{"compound": "NaCl-type zinc(II) selenide", "method": "PET-MAD-S 1.6 (machine-learned potential)", "unit cell volume (8 atoms) [Å³]": 150.2}
{"compound": "GePt2Si", "space_group": "P21/m", "method": "DFT (PBE)", "unit cell volume [Å³]": 129.3, "number of formula units Z": 2}
{"compound": "ordered Mg0.5Zn0.5O", "space_group": "P3m1", "method": "rigid-ion Morse (force field)", "unit cell volume (4 atoms) [Å³]": 47.37}
{"compound": "Au4Se5Si2Te", "space_group": "Cm", "method": "hybrid DFT (HSE06)", "unit cell volume [Å³]": 655.7, "number of atoms in the cell": 24, "volume per atom [Å³]": 27.32}
{"compound": "ordered ZnS0.75Se0.25", "space_group": "Pm", "method": "DFT (PBEsol)", "unit cell volume [Å³]": 160.1, "number of atoms in the cell": 8, "volume per atom [Å³]": 20.01}
{"compound": "NaCo2Mn3O8", "space_group": "C2/m", "method": "DFT (r2SCAN)", "unit cell volume (28 atoms) [Å³]": 289.0}
{"compound": "BeMnTe2", "space_group": "I-42d", "method": "hybrid DFT (HSE06)", "remark": "not the ground state", "unit cell volume (Z = 4) [Å³]": 433.3, "volume per atom [Å³]": 27.08}
{"compound": "AsB8P6Sb", "space_group": "Amm2", "method": "DFT (PBEsol)", "remark": "doubtful: it relaxed to a cell whose proportions differ from the given one's by over 8%", "unit cell volume [Å³]": 399.1, "number of atoms in the cell": 32}
{"compound": "Nb11Os", "space_group": "Immm", "method": "DFT (PBEsol)", "unit cell volume [Å³]": 410.4, "number of atoms in the cell": 24}
{"compound": "MgGeO3 (magnesium metagermanate)", "space_group": "Cm", "method": "DFT (PBE)", "unit cell volume [Å³]": 224.7, "number of formula units Z": 4, "volume per atom [Å³]": 11.23}
{"compound": "Sc2S3 (scandium sesquisulfide)", "space_group": "C2/c", "method": "optB88-vdW", "unit cell volume [Å³]": 417.3, "number of formula units Z": 4}
{"compound": "Mn3Nb6O11", "space_group": "P-3m1", "method": "DFT (PBE)", "unit cell volume (Z = 1) [Å³]": 246.4, "volume per atom [Å³]": 12.32}
{"compound": "Li2PdSn2", "space_group": "P-3m1", "method": "DFT (PBEsol)", "unit cell volume [Å³]": 190.8, "number of atoms in the cell": 10, "volume per atom [Å³]": 19.08}
{"compound": "As6CdGe3Zn2", "space_group": "C2", "method": "PET-MAD-S 1.6 (machine-learned potential)", "unit cell volume (24 atoms) [Å³]": 564.9, "volume per atom [Å³]": 23.54}
{"compound": "Na4Ni5Pd", "space_group": "Cm", "method": "DFT (PBEsol)", "unit cell volume (20 atoms) [Å³]": 345.9}
{"compound": "C4MoNb2V", "space_group": "R3m", "method": "BEEF-vdW", "unit cell volume (hexagonal axes) [Å³]": 252.4, "number of atoms in the cell": 24}
{"compound": "R8 silicon", "space_group": "R-3", "method": "SevenNet-l3i5 (machine-learned potential)", "remark": "doubtful", "unit cell volume (hexagonal axes) [Å³]": 442.6, "number of atoms in the cell": 24}
{"compound": "Sr2Cu(BO3)2", "space_group": "P21/c", "method": "r2SCAN+U", "unit cell volume [Å³]": 271.7, "number of atoms in the cell": 22}
{"compound": "Al3As2B3P4", "space_group": "P3m1", "method": "DFT (r2SCAN)", "unit cell volume [Å³]": 200.8, "number of atoms in the cell": 12, "volume per atom [Å³]": 16.73}
{"compound": "B2 MgY", "space_group": "Pm-3m", "method": "DFT (PBEsol)", "unit cell volume [Å³]": 53.08, "number of atoms in the cell": 2, "volume per atom [Å³]": 26.54}
{"compound": "PdBr2", "space_group": "Pnnm", "method": "DFT (r2SCAN)", "unit cell volume [Å³]": 177.8, "number of formula units Z": 2, "volume per atom [Å³]": 29.63}
{"compound": "Ga3AlN4", "space_group": "P3m1", "method": "DFT (PBE)", "unit cell volume (8 atoms) [Å³]": 91.85, "volume per atom [Å³]": 11.48}
{"compound": "B2 MgSc", "method": "DFT (PBE)", "unit cell volume (Z = 1) [Å³]": 46.48}
{"compound": "Se2Zr3", "space_group": "I4/mmm", "method": "DFT (PBEsol)", "unit cell volume [Å³]": 208.2, "number of formula units Z": 2, "volume per atom [Å³]": 20.82}
{"compound": "CrN5Sr5", "space_group": "C2/m", "method": "r2SCAN+rVV10", "unit cell volume [Å³]": 926.2, "number of atoms in the cell": 44}
{"compound": "Cs4Ga2SnTe8Zn", "space_group": "Cc", "method": "DFT (r2SCAN)", "unit cell volume (Z = 4) [Å³]": 2643}
{"compound": "Sc5Ge3", "space_group": "P63/mcm", "method": "DFT (r2SCAN)", "unit cell volume (16 atoms) [Å³]": 322.6, "volume per atom [Å³]": 20.16}
{"compound": "Bi2CaLi2Na2", "space_group": "R-3m", "method": "PET-MAD-S 1.6 (machine-learned potential)", "unit cell volume (hexagonal axes, Z = 3) [Å³]": 558.0}
{"compound": "Cs2NbO6Sb", "space_group": "Fm-3m", "method": "DFT (r2SCAN)", "unit cell volume [Å³]": 558.4, "number of atoms in the cell": 40}
{"compound": "Ta (tantalum metal)", "space_group": "Im-3m", "method": "DFT (PBE)", "unit cell volume (2 atoms) [Å³]": 36.57}
{"compound": "ordered Ga0.5Al0.5N", "space_group": "Pmn21", "method": "SevenNet-l3i5 (machine-learned potential)", "unit cell volume (8 atoms) [Å³]": 89.32, "volume per atom [Å³]": 11.16}
{"compound": "In4Sb3Se", "space_group": "I-42m", "method": "r2SCAN+rVV10", "unit cell volume (16 atoms) [Å³]": 551.4, "volume per atom [Å³]": 34.46}